DFT results

## tetragonal Ra4PbTe5 (I4/mmm, No. 139)
r2SCAN+rVV10 results
principal EFG component Vzz at the Pb site: -13.8 ×10²¹ V/m²
Pb-site field-gradient asymmetry parameter: 0.00

## tetragonal ordered ZnSn0.5Ge0.5As2 (I-4, No. 82), free carriers (electrons)
r2SCAN+SOC results
remark: The undoped crystal's own electrons and holes change the coefficient by 10 μV/K or more up to 10¹⁸ per cm³ at 900 K, and the second set's often at heavier doping and lower temperature too. Those values hang on the gap, and on giving electrons and holes the same relaxation time. r2SCAN usually makes a gap too narrow. HSE06 gives these bands a gap of 0.82 eV
absolute Seebeck coefficient S(T = 900 K) at doping level N = 1e+18 cm⁻³: -213 μV/K
absolute Seebeck coefficient S(T = 900 K) at doping level N = 1e+19 cm⁻³: -195 μV/K
absolute Seebeck coefficient S(T = 900 K) at doping level N = 1e+20 cm⁻³: -162 μV/K

## hexagonal Ca3Pd2Ga3Ge (P-62m, No. 189)
DFT-r2SCAN results
3d-projected local density of states at the Fermi level per eV per calcium atom: 0.24
4d-projected local density of states at the Fermi level per eV per palladium atom: 0.11
4s-projected local density of states at the Fermi level per eV per gallium atom: 0.055
4p-projected local density of states at the Fermi level per eV per gallium atom: 0.32
4s-projected local density of states at the Fermi level per eV per germanium atom: 0.033
4p-projected local density of states at the Fermi level per eV per germanium atom: 0.14

## ScPdAgZn (Imm2)
DFT-r2SCAN results
a: 4.533 Å
unit cell dimension b: 4.541 Å
lattice parameter c: 6.435 Å
D_calc: 8.139 g/cm3
mean nearest-neighbour (NN) spacing: 2.778 Å
mean nearest-neighbour (NN) distance of palladium for a coordination number of 8: 2.781 Å

## LaS(100)/SrTl(110)
r2SCAN+rVV10 results
work of separation per unit area: 0.85 J/m^2
minimum interfacial distance: 2.93 Å
contact potential Vc: -1.18 eV

## AlAsO4 (P3121), Al on As's site
DFT-HSE06 results
ε(-1/-2) − Ev: 3.61 eV
Ec − ε(-1/-2): 2.68 eV

## LaNi2Si (R-3m), (10-11) surface, ending in half a plane of Si over Ni
DFT-r2SCAN results
tensile surface stress τ averaged over in-plane directions: 0.9 N/m

## triclinic RbTlCuBr6 (P1, No. 1)
r2SCAN+U+rVV10 results
number of electrons in occupied 4p states per Rb atom: 6.0
centre of gravity of the occupied Rb 4p states with respect to the top of the valence band: -9.41 eV
number of electrons in occupied 6s states per Tl atom: 1.2
centre of gravity of the occupied Tl 6s states with respect to the top of the valence band: -5.84 eV
number of electrons in occupied 6p states per Tl atom: 1.4
number of electrons in occupied 3d states per Cu atom: 9.5

## orthorhombic Ti4PdAg (Cmmm, No. 65)
DFT-r2SCAN results
remark: without LO-TO splitting
maximum zone-center phonon frequency (no LO-TO splitting): 307 1/cm

## CuCo2(PO4)2 (P-1)
r2SCAN+U results
B/G: 2.12
speed of sound (longitudinal): 6.07 km s⁻¹
shear sound velocity: 3.26 km s⁻¹
vm: 3.64 km s⁻¹
Debye temperature: 486 K
κ_min: 1.4 W/m·K

## monoclinic ordered Hg0.2Zn0.8S0.8Se0.2 (Cm, No. 8), neutral S vacancy (VS) (site 2 of 4), calculated in a cell of 30 atoms
DFT-PBEsol results
computed widest DOS gap near the Fermi level EF: 0.965 eV
computed HOMO-LUMO energy gap ΔEHL: 0.965 eV

## tetragonal (NH4)2VO(P2O7) (P4bm, No. 100)
r2SCAN+U+rVV10 results
V NQCC (absolute value): 11.2 MHz
V NQR frequency ν_NQR (highest line): 2.40 MHz
principal EFG component Vzz at the P site: 5.47 ×10²¹ V/m²
P-site field-gradient asymmetry parameter: 0.30

## (0001) rhombohedral NiPtO3 surface (R-3, No. 148), outermost layer Ni, subsurface 3 O
r2SCAN+U results
change in distance of the outermost Ni atoms from the slab midplane on relaxation: -0.42 Å

## tetragonal FeRuO4 (I4_1md, No. 109), absolute temperature 300 K
r2SCAN+U results
median heat-carrier MFP: 56 nm
median speed of heat-carrying phonons: 3.8 km s⁻¹
median lifetime of heat-carrying phonons: 12 ps

## trigonal Rb3LiMn2Br9 (P-3m1, No. 164)
r2SCAN+U+rVV10 results
heat of formation: -1.54 eV/atom

## triclinic C14H12N4 (P-1, No. 2)
r2SCAN+rVV10 results
DOS effective mass md* of the conduction band: 4.6 m_0
electron effective density of states (Nc) at 300 K: 2.5e+20 per cm³
ΔE to next CB: 0.01 eV
mh*: 7.4 m_0
mdh*: 7.2 m_0
VB effective density of states at 300 K: 4.9e+20 per cm³

## MnFeO2(OH) (Pnma)
r2SCAN+U+rVV10 results
max. atomic moment: 4.14 μ_B
magnetisation μ0M: 0.00 T
energy change from FM to the most stable non-FM ordering: -93 meV per magnetic atom

## orthorhombic NbO2F (niobium dioxide fluoride) (P2_12_12_1, No. 19)
DFT-r2SCAN results
DOS effective mass md* of the conduction band: 2.7 m_0
electron effective density of states (Nc) at 300 K: 1.1e+20 per cm³
ΔE to next CB: 0.00 eV
mh*: 6.2 m_0
mdh*: 9.8 m_0
VB effective density of states at 300 K: 7.7e+20 per cm³

## hexagonal SrRh3Sn2 (P6/mmm, No. 191), 119Sn nuclear gamma resonance (NGR) spectrum
DFT-r2SCAN results
Sn Mössbauer shift δ (w.r.t. CaSnO3 or SnO2): 1.65 mm/s
Mössbauer quadrupole splitting of tin: 1.23 mm/s
principal EFG component Vzz at the Sn site: -14.9 ×10²¹ V/m²
Sn-site field-gradient asymmetry parameter: 0.00

## spinel Lu2MgSe4, absolute temperature 300 K
r2SCAN+rVV10 results
phonon frequency below which 50% of the heat is carried: 30 1/cm
phonon frequency below which 90% of the heat is carried: 73 1/cm

## tetragonal SrCo2V2O8 (strontium cobalt vanadate) (I4_1cd, No. 110), absolute temperature 300 K
r2SCAN+U results
frequency below which phonons contribute 50% of κL in 100 nm grains: 51 1/cm
frequency below which phonons contribute 90% of κL in 100 nm grains: 266 1/cm

## tetragonal Ti2Co2Pd (P4/mbm, No. 127)
DFT-r2SCAN results
average QTAIM charge of Ti: 1.39 e
average QTAIM charge of Co: -0.94 e
average QTAIM charge of Pd: -0.90 e

## Y2MgSnC (P4/mmm)
DFT-r2SCAN results
real part of the dielectric function at 633 nm: 12
ε2 at 633 nm: 16

## triclinic C18H16BrNO2 (P-1, No. 2)
r2SCAN+rVV10 results
heat of formation: -0.15 eV/atom

## cubic Sr2HgIn (Fm-3m, No. 225)
r2SCAN+rVV10 results
−ΔE_rxn for N2 uptake: 3.20 eV per molecule

## Cs2LiGeCl5 (Cmc21)
r2SCAN+rVV10 shifted to the HSE06 gap results
photon energy hν at the 1 per micron onset of direct absorption: 4.17 eV
computed offset of the absorption onset above the band gap: 0.37 eV
photon energy hν at the 10 per micron onset of direct absorption: 5.10 eV
α_dir(589 nm): 0.00 per μm
theoretical maximum power conversion efficiency of a 0.5 μm thick solar cell from direct absorption: 0.0 %

## monoclinic NbMo2S2Se4 (Cm, No. 8)
r2SCAN+D3(BJ) results
computed electronic band gap: 0.00 eV

## Ag2V3SbS6 (Amm2)
DFT-r2SCAN results
number of electrons in occupied 5p states per Sb atom: 3.4
band center ε_5p − EF of occupied Sb states: -2.34 eV
number of electrons in occupied 3p states per S atom: 4.5
band center ε_3p − EF of occupied S states: -3.95 eV

## tetragonal Y3ZrAg2 (P4/mmm, No. 123)
DFT-r2SCAN results
remark: metallic, and in good metals electrons carry most of the heat
B/G: 2.14
speed of sound (longitudinal): 4.09 km s⁻¹
shear sound velocity: 2.20 km s⁻¹
vm: 2.45 km s⁻¹
Debye temperature: 249 K
κ_min: 0.55 W/m·K

## Zn0.3125Cd0.6875S0.625Te0.375/GaSb interface, pseudomorphic on GaSb(110)
HSE06+SOC results
computed band gap Eg of the second layer: 0.593 eV

## orthorhombic Ca3La2Ag9 (C222, No. 21)
DFT-r2SCAN results
average QTAIM charge of Ca: 1.28 e
average QTAIM charge of La: 1.51 e
average QTAIM charge of Ag: -0.76 e

## tetragonal SrLa2SnO (P4/mmm, No. 123)
r2SCAN+rVV10 results
perceptual lightness L*: 71
a*: -3
CIE b*: -5
CIELAB chroma C*: 5